First-principles data

Ti₂WHfO₈ (Pmmm) by PBEsol -> volume of the conventional unit cell 133.3 Å³, number of formula units Z 1
Pd₂Mg₈Si (C2/m) by r2SCAN -> unit cell volume 422.2 Å³, number of formula units Z 2
AlPt₃Lu₃Si₂ (P6̄2m) by r2SCAN -> unit cell volume 158.0 Å³, number of atoms in the cell 9
Ga₂BaSb (P4mm) by PET-OMat-S (machine-learned potential) -> unit cell volume (Z = 1) 123.9 Å³, volume per atom 30.97 Å³